First-principles data

1. strontium aluminum molybdenum oxide (Sr<sub>4</sub>AlMoO<sub>8</sub>) (Cmmm, No. 65): r²SCAN+U energy of formation -3.02 eV/atom
2. calcium iron silicide (CaFe<sub>2</sub>Si<sub>2</sub>) (I4/mmm, No. 139): r2SCAN meta-GGA energy of formation -0.35 eV/atom
3. Li2LaYCu4P4 (P-3m1), 2 + 2 superlattice: mBEEF (remark: doubtful: it includes the strain energy of another functional's geometry) energy of formation -0.87 eV/atom
4. intermetallic Hf<sub>5</sub>Ta (P-62m, No. 189): RPA@r²SCAN energy of formation 0.09 eV/atom
5. intermetallic Zr<sub>2</sub>V<sub>3</sub>Mn (R-3m, No. 166): RPA@r²SCAN energy of formation -0.13 eV/atom
6. C<sub>7</sub>H<sub>12</sub>AgNO<sub>3</sub>S (C2, No. 5): r²SCAN+rVV10 energy of formation -0.34 eV/atom
7. GaPSe<sub>4</sub> (C222<sub>1</sub>, No. 20): r²SCAN+rVV10 energy of formation -0.30 eV/atom
8. rubidium silver palladium bromide (Rb<sub>3</sub>Ag<sub>2</sub>PdBr<sub>9</sub>) (P-3m1, No. 164): r²SCAN+rVV10 energy of formation -1.07 eV/atom
9. intermetallic MoAl<sub>5</sub> (P6<sub>3</sub>22, No. 182): r2SCAN meta-GGA energy of formation -0.27 eV/atom
10. Mn2VWO6 (P1): r²SCAN+U energy of formation -2.17 eV/atom
11. rhodium silver germanide (Rh<sub>2</sub>AgGe) (Fm-3m, No. 225): r2SCAN meta-GGA energy of formation -0.15 eV/atom
12. F<sub>3</sub>HNa<sub>4</sub> (Pm-3m, No. 221): GGA-PBEsol energy of formation -2.08 eV/atom
13. intermetallic Ca<sub>3</sub>Pd<sub>2</sub>Pb<sub>2</sub> (Pbcm, No. 57): r2SCAN meta-GGA energy of formation -0.73 eV/atom
14. gallium tin fluoride (GaSnF<sub>7</sub>) (R-3, No. 148): r²SCAN+U+rVV10 energy of formation -2.71 eV/atom
15. magnesium cadmium zinc oxide (Mg<sub>6</sub>CdZnO<sub>8</sub>) (Fm-3m, No. 225): HSE06 hybrid DFT energy of formation -2.35 eV/atom
16. lanthanum zinc platinum oxide (La<sub>2</sub>ZnPtO<sub>6</sub>) (R-3, No. 148): HSE06 hybrid DFT energy of formation -2.29 eV/atom
17. magnesium nickel iridium germanide (Mg<sub>2</sub>NiIr<sub>3</sub>Ge<sub>4</sub>) (P-4m2, No. 115): r2SCAN meta-GGA energy of formation -0.34 eV/atom
18. olivine-type LiO<sub>4</sub>ScSi: r2SCAN meta-GGA energy of formation -3.23 eV/atom
19. intermetallic Ca<sub>8</sub>Zn<sub>2</sub>In (Imm2, No. 44): r2SCAN meta-GGA energy of formation -0.20 eV/atom
20. lanthanum beryllium silicide (LaBe<sub>12</sub>Si) (C2/m, No. 12): r2SCAN meta-GGA energy of formation -0.12 eV/atom
21. strontium vanadium oxide (Sr<sub>2</sub>V<sub>3</sub>O<sub>8</sub>) (C2/m, No. 12): r²SCAN+U energy of formation -2.81 eV/atom
22. AcLuO<sub>6</sub>RaTi (F-43m, No. 216): PBE0 energy of formation -3.34 eV/atom
23. LaZnGa2Al4 (P4/mmm): TM energy of formation -0.28 eV/atom
24. BaFeLaNbO<sub>6</sub> (I-4, No. 82): r²SCAN+U energy of formation -3.06 eV/atom
25. NiAs-type BiRh: r2SCAN meta-GGA energy of formation -0.19 eV/atom
26. iridium selenide (IrSe<sub>2</sub>) (Pnma, No. 62): r2SCAN meta-GGA energy of formation -0.38 eV/atom
27. V4WRu (Cmmm): PET-OMat-S (machine-learned potential) energy of formation -0.21 eV/atom
28. C<sub>18</sub>H<sub>19</sub>BrO<sub>2</sub> (P2<sub>1</sub>, No. 4): r²SCAN+rVV10 energy of formation -0.13 eV/atom
29. ZnCoSnO4 (No. 74): r²SCAN+U energy of formation -1.70 eV/atom
30. intermetallic Sr<sub>4</sub>Mg (I4/mmm, No. 139): r2SCAN meta-GGA energy of formation -0.01 eV/atom
31. Ag2N2C2SO (Pm): SevenNet-l3i5+D3(BJ) (machine-learned potential) energy of formation 0.01 eV/atom
32. intermetallic Au<sub>3</sub>Al<sub>8</sub> (Cmmm, No. 65): r2SCAN meta-GGA energy of formation -0.32 eV/atom